Simulation summary

According to DFT (r2SCAN), monoclinic Mg2Si5N8 (Cc) (remark: signs depend on the cell's orientation) has an ionic contribution to the Pockels coefficient r53 of -0.04 pm/V, an ionic contribution to the Pockels coefficient r33 of 0.02 pm/V, an ionic contribution to the Pockels coefficient r11 of 0.15 pm/V, an ionic contribution to the Pockels coefficient r21 of 0.13 pm/V, an ionic contribution to the Pockels coefficient r13 of -0.06 pm/V and an ionic contribution to the Pockels coefficient r51 of -0.05 pm/V.
At the r2SCAN+rVV10 level, trigonal Mn3Cr2Te8 (P-3m1) (remark: metallic, and in good metals electrons carry most of the heat) shows a bulk-to-shear modulus ratio of 1.83, a longitudinal acoustic velocity of 3.33 km s⁻¹, a transverse sound velocity of 1.87 km s⁻¹, a v_m of 2.08 km s⁻¹, a Debye temperature of 209 K and a minimum lattice thermal conductivity κ_min of 0.45 W/(m·K).
At the r2SCAN with spin–orbit coupling level, holes in CaZrN2 (R-3m) (remark: The undoped crystal's own electrons and holes change the coefficient by 10 μV/K or more up to 10¹⁸ per cm³ at 900 K, and the second set's often at heavier doping and lower temperature too. Those values hang on the gap, and on giving electrons and holes the same relaxation time. r2SCAN usually makes a gap too narrow. HSE06 gives these bands a gap of 1.38 eV) shows a thermopower at 600 K for a doping level of 1e+18 cm⁻³ of 571 μV/K, a thermopower at 600 K for a doping level of 1e+19 cm⁻³ of 376 μV/K, a thermopower at 600 K for a doping level of 1e+20 cm⁻³ of 192 μV/K and a thermopower at 600 K for a doping level of 1e+21 cm⁻³ of 79 μV/K.
According to DFT (r2SCAN), tetragonal CaLa3 (P4/mmm) has a worst-axis resistivity scaling figure of merit ρ_0 × λ of 32.5 ×10⁻¹⁶ Ω m².
According to DFT (r2SCAN), tetragonal VFeRh4Zn2 (P4/mmm) has a N_3d(E_F) of V in states/(eV·V atom) of 0.70, a N_3d(E_F) of Fe in states/(eV·Fe atom) of 0.055, a N_4d(E_F) of Rh in states/(eV·Rh atom) of 0.18 and a N_3d(E_F) of Zn in states/(eV·Zn atom) of 0.005.
According to DFT (r2SCAN), orthorhombic Sc4SnCBi (Cmcm) has an EFG tensor eigenvalue V_zz for Sn of -4.89 ×10²¹ V/m², a quadrupole asymmetry parameter for tin of 0.02, an EFG tensor eigenvalue V_zz for C of 0.36 ×10²¹ V/m², a quadrupole asymmetry parameter for carbon of 0.06, an EFG tensor eigenvalue V_zz for Bi of -11.3 ×10²¹ V/m² and a quadrupole asymmetry parameter for bismuth of 0.11.
At the r2SCAN+U level, orthorhombic MgMn2O(PO4)2 (Pnma) shows an effective mass of holes in the b direction of 1.1 mₑ, a hole effective mass along the a axis of 16 mₑ and a m_h* along c of 26 mₑ.
At the DFT (PBEsol) level, mercury on the zinc site in rhombohedral ScZr2Rh4Zn (R-3m) (1 of 4 replaced) shows a substitutional energy of 0.53 eV.
According to r2SCAN+rVV10, trigonal SrCa2Sb2 (P-3m1) (at a temperature of 300 K) has a frequency at which the normalised accumulated lattice thermal conductivity reaches 50% of 47 1/cm and a frequency at which the normalised accumulated lattice thermal conductivity reaches 90% of 84 1/cm.
According to DFT (r2SCAN), rhombohedral Ca3(BO3)2 (R-3c) has a bulk modulus of 97 GPa.
According to DFT (r2SCAN), Y2NiAg (P4/mmm) has a worst-axis resistivity scaling figure of merit ρ_0 × λ of 9.69 ×10⁻¹⁶ Ω m².
At the DFT (r2SCAN) level, Au12In3Ga (P4/mmm) shows a real relative permittivity (n² − k²) at 633 nm of -15 and an optical dielectric constant (imaginary part, 633 nm) of 12.